formula & symmetry & functional & remark & result \\
\hline
WMoO6 & P21 & r2SCAN+rVV10 & - & unit cell volume 202.9 Å³; number of atoms in the cell 16 \\
monoclinic InGeBi & #8 & PET-MAD-S 1.6 (machine-learned potential) & doubtful: it relaxed to a cell whose proportions differ from the given one's by over 8% & unit cell volume 159.2 Å³; number of formula units Z 2 \\
tetragonal Pb$_{4}$C$_{3}$Ge & #121 & PET-MAD-S 1.6 (machine-learned potential) & - & unit cell volume 348.2 Å³; number of atoms in the cell 16; volume per atom 21.76 Å³ \\
HgCdSeTe & Fmm2 & DFT (PBEsol) & - & unit cell volume 2011 Å³; number of formula units Z 16 \\
LaAuCdCu & F-43m & DFT (PBE) & - & unit cell volume 354.0 Å³; number of atoms in the cell 16; volume per atom 22.13 Å³ \\
karrooite (MgTi2O5) & Cmcm & SevenNet-0 (machine-learned potential) & - & unit cell volume 374.3 Å³; number of atoms in the cell 32; volume per atom 11.70 Å³ \\
rhombohedral KPb$_{3}$F$_{7}$ & #160 & DFT (r2SCAN) & - & unit cell volume (hexagonal axes, Z = 3) 622.1 Å³ \\
monoclinic Ag$_{8}$Bi$_{2}$Sb & #12 & DFT (PBEsol) & - & unit cell volume 455.2 Å³; number of atoms in the cell 22 \\